{"formula": "F9 K3 Mg2 Ni1", "sg": "P-3m1, trigonal", "xc": "r2SCAN+U", "effective mass of holes in the a–b plane [m_0]": 19}